DFT results

Formula, Theory, Valence band offset (film relative to the substrate) [eV], Conduction band offset (film relative to the substrate) [eV]
B3 AlSb(110)/cubic ScNiSb(110) interface, r2SCAN+rVV10 with HSE06 band edges, -0.868, 0.326